- Co3Ni4Rh2 intermetallic [C2/m]: DFT (r2SCAN) resistivity × MFP, worst axis 10.6 ×10⁻¹⁶ Ω m², charge-current spin polarization P_j 53 %
- vanadium nickel silicide VNiSi [Pnma]: DFT (r2SCAN) resistivity × MFP, worst axis 151 ×10⁻¹⁶ Ω m²
- Sc3Rh4Sb [R-3m]: DFT (r2SCAN) resistivity × MFP, worst axis 20.2 ×10⁻¹⁶ Ω m²
- Sc8Ga2Bi intermetallic [C2/m]: DFT (r2SCAN) resistivity × MFP, worst axis 69.3 ×10⁻¹⁶ Ω m²
- Pd12Sn3Ge [P4/mmm]: DFT (r2SCAN) resistivity × MFP, worst axis 51.4 ×10⁻¹⁶ Ω m²
- Ag5Au4Sn intermetallic [P-1]: DFT (r2SCAN) resistivity × MFP, worst axis 15.1 ×10⁻¹⁶ Ω m²
- NiPS [P21/c]: DFT (r2SCAN) resistivity × MFP, worst axis 69.1 ×10⁻¹⁶ Ω m²
- ZrTiNi2 intermetallic [R-3m]: DFT (r2SCAN) resistivity × MFP, worst axis 20.7 ×10⁻¹⁶ Ω m²
- YScRh intermetallic [P21/m]: DFT (r2SCAN) resistivity × MFP, worst axis 22.0 ×10⁻¹⁶ Ω m²
- BaRh2As2 [C2/c]: DFT (r2SCAN) resistivity × MFP, worst axis 38.9 ×10⁻¹⁶ Ω m²
- CrPt6Sn intermetallic [P4/mmm]: DFT (r2SCAN) resistivity × MFP, worst axis 11.5 ×10⁻¹⁶ Ω m², charge-current spin polarization P_j 18 %
- Y8Ge5S [I-4]: DFT (r2SCAN) resistivity × MFP, worst axis 45.6 ×10⁻¹⁶ Ω m², charge-current spin polarization P_j 89 %
- Ta3BC2 [I4/mmm]: DFT (r2SCAN) resistivity × MFP, worst axis 9.26 ×10⁻¹⁶ Ω m²
- scandium bismuth sulfide Sc2BiS [R3m]: DFT (r2SCAN) resistivity × MFP, worst axis 30.8 ×10⁻¹⁶ Ω m²
- Mn5Ru intermetallic [C2/m]: DFT (r2SCAN) resistivity × MFP, worst axis 19.1 ×10⁻¹⁶ Ω m²
- Sr2Cu16Zn intermetallic [R3m]: DFT (r2SCAN) resistivity × MFP, worst axis 18.1 ×10⁻¹⁶ Ω m²
- samarium copper germanide Sm3Cu4Ge4 [Immm]: DFT (r2SCAN) resistivity × MFP, worst axis 47.7 ×10⁻¹⁶ Ω m²
- RhIrBi6 intermetallic [P-1]: r2SCAN+rVV10 resistivity × MFP, worst axis 32.5 ×10⁻¹⁶ Ω m²
- nickel cobalt silicide Ni2CoSi [P4/mmm]: DFT (r2SCAN) resistivity × MFP, worst axis 221 ×10⁻¹⁶ Ω m²
- RhIr intermetallic [I41/amd]: DFT (r2SCAN) resistivity × MFP, worst axis 4.93 ×10⁻¹⁶ Ω m²
- W5RuIr4 [P4/mmm]: DFT (r2SCAN) resistivity × MFP, worst axis 18.2 ×10⁻¹⁶ Ω m²
- La2RhAuCd4 intermetallic [Amm2]: DFT (r2SCAN) resistivity × MFP, worst axis 45.3 ×10⁻¹⁶ Ω m²
- YMg2Ag4Zn intermetallic [R-3m]: DFT (r2SCAN) resistivity × MFP, worst axis 11.6 ×10⁻¹⁶ Ω m²
- Sc2RhZn16 intermetallic [R3m]: DFT (r2SCAN) resistivity × MFP, worst axis 22.5 ×10⁻¹⁶ Ω m²